DFT results

## MnCdAl4O8 (F-43m)
TM results
remark: doubtful
orientationally averaged effective hole mass (harmonic average): 1.750 mₑ

## TaScCa₂O₆ (P4/mmm, no. 123)
TASK results
remark: doubtful
orientationally averaged effective hole mass (harmonic average): 0.720 mₑ

## ordered InTe₀.₅S₀.₅ (Pmn2₁, no. 31)
GGA-PBEsol results
orientationally averaged effective hole mass (harmonic average): 0.467 mₑ
shear modulus (VRH average): 17.24 GPa
E_VRH: 43.12 GPa
Γ-point frequency of the computational cell's topmost phonon branch: 282.3 cm⁻¹
VRH Poisson's ratio: 0.250
v_L (polycrystal): 2.965 km/s

## Cu₂CsCl₂I (P2₁/m, no. 11)
GGA-PBEsol results
remark: doubtful
orientationally averaged effective hole mass (harmonic average): 2.418 mₑ

## Ag₂CaSeTe (P3m1, no. 156)
TASK results
orientationally averaged effective hole mass (harmonic average): 0.439 mₑ

## ZrHfGeO₆ (P3m1, no. 156)
r2SCAN meta-GGA results
orientationally averaged effective hole mass (harmonic average): 1.040 mₑ

## BiAg₄Sb₃O₄S₄ (I4mm, no. 107)
r2SCAN+D3(BJ) results
orientationally averaged effective hole mass (harmonic average): 0.407 mₑ

## Zn₂Cd₃MgSe₆ (Cm, no. 8)
r2SCAN meta-GGA results
orientationally averaged effective hole mass (harmonic average): 0.357 mₑ